First-principles data

1. LiCoTiO4 (Imma): HSE06 calculated E_gap 3.53 eV
2. LiInPo2 (#122): r2SCAN with spin-orbit coupling Rashba coupling strength αR at the bottom of the conduction band in r2SCAN 1.55 eV Å, single-axis share of the spin texture at the conduction band minimum in r²SCAN 50 %, overall single-axis fraction of the CBM spin texture (r2SCAN) 50 %, valley splitting Δv of the valence band edge at the r²SCAN level 0.000 meV
3. Li4NbS2Cl3 (#187): HSE06 calculated direct gap Eg^dir 1.67 eV
4. InAlP2 (#115), uniaxially strained by -3.6% along [100]: PBEsol lattice parameter c 5.771 Å, volumetric mass density 3.782 g/cm³, average nearest-neighbor distance 2.403 Å, smallest first-neighbour distance of indium 2.511 Å, maximum distance from In to its first-shell neighbors 2.522 Å, mean transverse strain ε_trans 0.991 %
5. Li5YS4 (#160): r2SCAN volumetric mass density 2.29 g/cm³, formation energy with respect to competing phases 40 meV per atom, cohesive energy 4.10 eV atom⁻¹
6. KF3 (Im-3): PBE volume per atom 22.0 Å³/atom
7. NbMoN (P4/nmm): linear response in PBEsol dimensionless e-ph coupling constant 0.42
8. ScCo2Be3 (#191): PBEsol volumetric mass density 4.86 g/cm³, total DOS at the Fermi energy 0.87 per eV per atom